Simulation summary

1. Cu3Ag (R-3m, No. 166): DFT-r2SCAN states at the Fermi level 0.28 per eV per atom
2. WNi9Sn2 (P4/mmm): DFT-r2SCAN states at the Fermi level 0.91 per eV per atom
3. β-CdIn2Se4 (I-4, No. 82), (102)-oriented surface: r2SCAN+rVV10 surface energy 0.62 J/m²
4. SrMg8Al4 (I4/mmm, No. 139): DFT-r2SCAN electrons per atom (filled shells, Al 3p) 3.3, band centre from the Fermi level (filled shells, Al 3p) -2.85 eV